{"compound": "TiAl2Si", "space_group": "I4/mmm", "method": "r²SCAN", "ΔE_hull [meV atom⁻¹]": 28, "E_coh per atom [eV/atom]": 4.54, "density of states at the Fermi level [per eV per atom]": 0.45, "band-structure Sommerfeld coefficient γ_band [mJ/(mol K²)]": 4.20, "volumetric mass density [g/cm^3]": 3.64}
{"compound": "Sm2SCl4", "space_group": "C2/c", "method": "r²SCAN", "vibrational entropy at 50 K [J/(mol K)]": 30.1, "vibrational entropy at 100 K [J/(mol K)]": 88.9, "vibrational entropy at 200 K [J/(mol K)]": 183.4, "vibrational entropy at 298 K [J/(mol K)]": 247.1, "vibrational entropy at 600 K [J/(mol K)]": 365.4, "vibrational entropy at 1000 K [J/(mol K)]": 453.6}
{"compound": "Fe5CoNi2", "space_group": "I4/mmm", "system": "(001)-plane biaxial strain: +1%", "method": "PBEsol+DMFT", "electronic specific heat coefficient [mJ/(mol K²)]": 170.96}
{"compound": "La6In2ON", "space_group": "Fm-3m", "method": "r2SCAN+rVV10", "ΔE_hull [meV atom⁻¹]": 0.0, "E_coh per atom [eV/atom]": 5.19, "density of states at the Fermi level [per eV per atom]": 0.40, "band-structure Sommerfeld coefficient γ_band [mJ/(mol K²)]": 9.4, "volumetric mass density [g/cm^3]": 6.89}
{"compound": "PdCrTeO6", "space_group": "P4_2nm", "method": "r²SCAN", "ΔE_hull [meV atom⁻¹]": 41, "E_coh per atom [eV/atom]": 4.24, "density of states at the Fermi level [per eV per atom]": 0.15, "band-structure Sommerfeld coefficient γ_band [mJ/(mol K²)]": 3.15, "volumetric mass density [g/cm^3]": 6.45, "formation energy per atom including spin-orbit coupling [eV/atom]": -1.244}
{"compound": "Al6C3N2", "space_group": "R-3m", "method": "r²SCAN", "vibrational entropy at 50 K [J/(mol K)]": 2, "vibrational entropy at 100 K [J/(mol K)]": 15, "vibrational entropy at 200 K [J/(mol K)]": 70, "vibrational entropy at 298 K [J/(mol K)]": 130, "vibrational entropy at 600 K [J/(mol K)]": 279, "vibrational entropy at 1000 K [J/(mol K)]": 409}
{"compound": "CsHoS2", "space_group": "R-3m", "method": "r2SCAN+rVV10", "vibrational entropy at 50 K [J/(mol K)]": 22.8, "vibrational entropy at 100 K [J/(mol K)]": 58.4, "vibrational entropy at 200 K [J/(mol K)]": 112.8, "vibrational entropy at 298 K [J/(mol K)]": 149.2, "vibrational entropy at 600 K [J/(mol K)]": 216.8, "vibrational entropy at 1000 K [J/(mol K)]": 267.6}
{"compound": "La4Co2Zn3", "space_group": "P2/m", "method": "PBEsol+DMFT", "electronic specific heat coefficient [mJ/(mol K²)]": 20.007}
{"compound": "Ba3Pd2Ga3", "space_group": "Cmcm", "method": "r²SCAN", "ΔE_hull [meV atom⁻¹]": 67, "E_coh per atom [eV/atom]": 3.44, "density of states at the Fermi level [per eV per atom]": 0.68, "band-structure Sommerfeld coefficient γ_band [mJ/(mol K²)]": 12.88, "volumetric mass density [g/cm^3]": 6.24}
{"compound": "SrCaLaBiO6", "space_group": "Pc", "method": "r²SCAN", "vibrational entropy at 50 K [J/(mol K)]": 20, "vibrational entropy at 100 K [J/(mol K)]": 69, "vibrational entropy at 200 K [J/(mol K)]": 164, "vibrational entropy at 298 K [J/(mol K)]": 241, "vibrational entropy at 600 K [J/(mol K)]": 398, "vibrational entropy at 1000 K [J/(mol K)]": 522}
{"compound": "CrB-type molybdenum monoboride (MoB)", "measured": "MoB (phase not stated): Sommerfeld coefficient = 2.32 mJ/(mol K²)", "method": "PBEsol+DMFT", "electronic specific heat coefficient [mJ/(mol K²)]": 2.316}
{"compound": "Sc3Se4", "space_group": "Cmmm", "method": "a learned potential, harmonic, on a structure that the potential relaxed and DFT didn't", "upper-to-lower edge frequency ratio of the lowest phonon band gap (machine-learning potential, 1 if no gap)": 1, "zero-point energy from a machine-learned potential [meV atom⁻¹]": 32.2, "S_vib (298 K, MLIP) [J/(mol K)]": 225.4}
{"compound": "CsNp(PO4)2", "space_group": "P-3", "method": "r²SCAN", "vibrational entropy at 50 K [J/(mol K)]": 43, "vibrational entropy at 100 K [J/(mol K)]": 102, "vibrational entropy at 200 K [J/(mol K)]": 199, "vibrational entropy at 298 K [J/(mol K)]": 275, "vibrational entropy at 600 K [J/(mol K)]": 442, "vibrational entropy at 1000 K [J/(mol K)]": 583}
{"compound": "chromium disilicide (CrSi2)", "space_group": "I4/mmm", "measured": "CrSi2 (C40, P6222): density = 4910 kg/m³", "method": "r²SCAN", "ΔE_hull [meV atom⁻¹]": 0.0, "E_coh per atom [eV/atom]": 4.54, "density of states at the Fermi level [per eV per atom]": 0.05, "band-structure Sommerfeld coefficient γ_band [mJ/(mol K²)]": 0.39, "volumetric mass density [g/cm^3]": 5.16}
{"compound": "Sc4Bi2PSe", "space_group": "P2/m", "method": "r²SCAN", "ΔE_hull [meV atom⁻¹]": 80, "E_coh per atom [eV/atom]": 4.60, "density of states at the Fermi level [per eV per atom]": 0.39, "band-structure Sommerfeld coefficient γ_band [mJ/(mol K²)]": 7.28, "volumetric mass density [g/cm^3]": 6.37, "formation energy per atom including spin-orbit coupling [eV/atom]": -1.266}
{"compound": "W2Fe5AlB2", "space_group": "P4/mbm", "method": "r²SCAN", "ΔE_hull [meV atom⁻¹]": 136, "E_coh per atom [eV/atom]": 5.66, "density of states at the Fermi level [per eV per atom]": 0.34, "band-structure Sommerfeld coefficient γ_band [mJ/(mol K²)]": 8.1, "volumetric mass density [g/cm^3]": 11.07, "formation energy per atom including spin-orbit coupling [eV/atom]": -0.126}
{"compound": "Lu2Rh2Sb", "space_group": "Immm", "method": "PBEsol+DMFT", "electronic specific heat coefficient [mJ/(mol K²)]": 4.625}
{"compound": "NbPd12In3", "space_group": "P4/mmm", "method": "r²SCAN", "ΔE_hull [meV atom⁻¹]": 7, "E_coh per atom [eV/atom]": 4.43, "density of states at the Fermi level [per eV per atom]": 0.35, "band-structure Sommerfeld coefficient γ_band [mJ/(mol K²)]": 13.4, "volumetric mass density [g/cm^3]": 11.26}
{"compound": "YbZn11", "space_group": "I41/amd", "method": "r²SCAN", "ΔE_hull [meV atom⁻¹]": 0.0, "E_coh per atom [eV/atom]": 1.73, "density of states at the Fermi level [per eV per atom]": 0.21, "band-structure Sommerfeld coefficient γ_band [mJ/(mol K²)]": 5.9, "volumetric mass density [g/cm^3]": 8.08, "formation energy per atom including spin-orbit coupling [eV/atom]": -0.216}
{"compound": "CoNiPt2", "space_group": "P-6m2", "system": "in the CoNiCu2 lattice", "method": "PBEsol+DMFT", "electronic specific heat coefficient [mJ/(mol K²)]": 36.160}
{"compound": "CaLa4Bi5", "space_group": "Immm", "method": "r2SCAN+rVV10", "ΔE_hull [meV atom⁻¹]": 47, "E_coh per atom [eV/atom]": 4.37, "density of states at the Fermi level [per eV per atom]": 0.45, "band-structure Sommerfeld coefficient γ_band [mJ/(mol K²)]": 10.5, "volumetric mass density [g/cm^3]": 7.57, "formation energy per atom including spin-orbit coupling [eV/atom]": -1.201}
{"compound": "BaPt2ZnGa", "space_group": "I-4m2", "method": "r²SCAN", "ΔE_hull [meV atom⁻¹]": 48, "E_coh per atom [eV/atom]": 4.32, "density of states at the Fermi level [per eV per atom]": 0.44, "band-structure Sommerfeld coefficient γ_band [mJ/(mol K²)]": 5.20, "volumetric mass density [g/cm^3]": 10.43, "formation energy per atom including spin-orbit coupling [eV/atom]": -0.747}
{"compound": "Ca2ZnAl", "space_group": "P4/mmm", "method": "r²SCAN", "ΔE_hull [meV atom⁻¹]": 63, "E_coh per atom [eV/atom]": 2.53, "density of states at the Fermi level [per eV per atom]": 0.41, "band-structure Sommerfeld coefficient γ_band [mJ/(mol K²)]": 3.88, "volumetric mass density [g/cm^3]": 2.84}
{"compound": "Pd6Ag3Ga", "space_group": "P21/m", "method": "r²SCAN", "ΔE_hull [meV atom⁻¹]": 16, "E_coh per atom [eV/atom]": 3.84, "density of states at the Fermi level [per eV per atom]": 0.44, "band-structure Sommerfeld coefficient γ_band [mJ/(mol K²)]": 10.4, "volumetric mass density [g/cm^3]": 11.03}
{"compound": "MgBe2N2", "space_group": "P-3m1", "method": "GGA-PBEsol", "standard entropy at 298.15 K [J/(mol K)]": 42.660}
{"compound": "BiNi2SnO6", "space_group": "R3", "method": "r²SCAN", "ΔE_hull [meV atom⁻¹]": 103, "E_coh per atom [eV/atom]": 4.50, "density of states at the Fermi level [per eV per atom]": 0.06, "band-structure Sommerfeld coefficient γ_band [mJ/(mol K²)]": 1.5, "volumetric mass density [g/cm^3]": 7.75, "formation energy per atom including spin-orbit coupling [eV/atom]": -1.256}
{"compound": "Ni(VO)2(PO4)2·4H2O", "space_group": "I4/m", "method": "r2SCAN+U", "vibrational entropy at 50 K [J/(mol K)]": 22, "vibrational entropy at 100 K [J/(mol K)]": 81, "vibrational entropy at 200 K [J/(mol K)]": 227, "vibrational entropy at 298 K [J/(mol K)]": 359, "vibrational entropy at 600 K [J/(mol K)]": 670, "vibrational entropy at 1000 K [J/(mol K)]": 948}
{"compound": "MgNi2Al", "space_group": "P4/mmm", "method": "r²SCAN", "ΔE_hull [meV atom⁻¹]": 15, "E_coh per atom [eV/atom]": 4.07, "density of states at the Fermi level [per eV per atom]": 0.54, "band-structure Sommerfeld coefficient γ_band [mJ/(mol K²)]": 5.12, "volumetric mass density [g/cm^3]": 5.50}
{"compound": "LaCr2Si2C", "space_group": "P4/mmm", "method": "PBEsol+DMFT", "electronic specific heat coefficient [mJ/(mol K²)]": 18.036}
{"compound": "amorphous B32Ge23Zr23Si22 oxide", "method": "r2SCAN+rVV10", "remark": "a learned potential made the glass", "vibrational entropy at room temperature [k_B per atom]": 1.98, "ZPE [meV atom⁻¹]": 96.8}
{"compound": "HfPd6Zn5", "space_group": "Cmmm", "method": "r²SCAN", "ΔE_hull [meV atom⁻¹]": 16, "E_coh per atom [eV/atom]": 3.81, "density of states at the Fermi level [per eV per atom]": 0.25, "band-structure Sommerfeld coefficient γ_band [mJ/(mol K²)]": 7.2, "volumetric mass density [g/cm^3]": 10.84, "formation energy per atom including spin-orbit coupling [eV/atom]": -0.613}
{"compound": "Rb6HgS4", "space_group": "P63mc", "method": "r2SCAN+rVV10", "vibrational entropy at 50 K [J/(mol K)]": 101, "vibrational entropy at 100 K [J/(mol K)]": 228, "vibrational entropy at 200 K [J/(mol K)]": 395, "vibrational entropy at 298 K [J/(mol K)]": 499, "vibrational entropy at 600 K [J/(mol K)]": 689, "vibrational entropy at 1000 K [J/(mol K)]": 828}